{"formula": "monoclinic Pt2BiP3", "sg": "P2_1", "xc": "PET-OMat-S (machine-learned potential)", "unit cell volume (12 atoms) [Å³]": 220.1}